Computed values

Boltzmann equation in PET-MAD, on a structure that the potential relaxed and DFT didn't run on Sr6La2Al4O15 (Cc), temperature: 300 finished: share of the lattice thermal conductivity that is tunnelling between modes at 300 K by the Boltzmann equation in a learned potential = 64.71 %, share of the heat-carrying phonons' scattering that is by four-phonon collisions at 300 K by the Boltzmann equation in a learned potential = 11.3 %, free path beyond which half of the heat is carried at 300 K by the Boltzmann equation in a learned potential = 6.6 nm, lattice thermal conductivity along a at 300 K by the Boltzmann equation in a learned potential = 0.94 W/(m K), lattice thermal conductivity along b at 300 K by the Boltzmann equation in a learned potential = 1.04 W/(m K), lattice thermal conductivity along c at 300 K by the Boltzmann equation in a learned potential = 0.98 W/(m K)
Boltzmann equation in PET-MAD, on a structure that the potential relaxed and DFT didn't run on Au3GaO6 (C2/m), temperature: 300 finished: share of the lattice thermal conductivity that is tunnelling between modes at 300 K by the Boltzmann equation in a learned potential = 1.56 %, share of the heat-carrying phonons' scattering that is by four-phonon collisions at 300 K by the Boltzmann equation in a learned potential = 7.1 %, free path beyond which half of the heat is carried at 300 K by the Boltzmann equation in a learned potential = 47.2 nm, lattice thermal conductivity along a at 300 K by the Boltzmann equation in a learned potential = 15.24 W/(m K), lattice thermal conductivity along b at 300 K by the Boltzmann equation in a learned potential = 16.75 W/(m K), lattice thermal conductivity along c at 300 K by the Boltzmann equation in a learned potential = 12.14 W/(m K)